| Formula | Symmetry | Theory | Result |
|---|---|---|---|
| La3PtBi | Pnma | r2SCAN+rVV10 | unit-cell volume (Z = 4) 643.8 Å³ |
| formic acid (CH$_{2}$O$_{2}$) | - | r2SCAN+rVV10 | unit cell volume (Z = 4) 181.0 Å³ |
| Na$_{6}$O$_{5}$Sn | I4mm, no. 107 | HSE | cell volume V 314.6 Å³; number of atoms in the cell 24; volume per atom 13.11 Å³ |
| Bi$_{4}$La$_{4}$Mg$_{3}$Mn | P-42m, no. 111 | r2SCAN+rVV10 | volume of the conventional unit cell (Z = 1) 345.5 Å³ |
| AsBa$_{4}$BiO | I4mm, no. 107 | r2SCAN+rVV10 | unit cell volume 491.3 Å³; number of atoms in the cell 14 |
| InN$_{2}$Y | P3m1, no. 156 | PET-OMat-S (machine-learned potential) | unit-cell volume 68.67 Å³; number of atoms in the cell 4; volume per atom 17.17 Å³ |
| MgRhGa | P-3m1 | r²SCAN | unit cell volume (Z = 2) 90.24 Å³ |
| TaOS | Pmn21 | GGA-PBE | volume of the conventional unit cell (Z = 2) 94.84 Å³; volume per atom 15.81 Å³ |
| Zr3WC4 | Cmmm | r²SCAN | volume of the unit cell 195.2 Å³; number of formula units Z 2 |
| SbTe$_{3}$Y$_{4}$ | I4/mmm, no. 139 | r2SCAN+rVV10 | volume of the conventional unit cell (16 atoms) 465.3 Å³ |
| B1 CZr | - | GGA-PBEsol | unit cell volume 102.3 Å³; number of atoms in the cell 8; volume per atom 12.78 Å³ |
| Al$_{3}$O$_{6}$V | R32, no. 155 | GGA-PBE | conventional cell volume (hexagonal axes, 60 atoms) 547.8 Å³; volume per atom 9.130 Å³ |
| Bi$_{3}$S$_{6}$Sb | Pmc2$_{1}$, no. 26 | r2SCAN+rVV10 | unit cell volume 499.0 Å³; number of formula units Z 2 |
| Pb₃SSeTe | I4mm, no. 107 | SevenNet-l3i5 (machine-learned potential) | unit cell volume 376.3 Å³; number of atoms in the cell 12 |
| B-type Nd$_{2}$O$_{3}$ | - | r2SCAN+U | conventional cell volume (Z = 6) 473.4 Å³ |
| RhRu$_{6}$ | R-3m, no. 166 | r²SCAN | cell volume (hexagonal axes, Z = 3) 285.0 Å³ |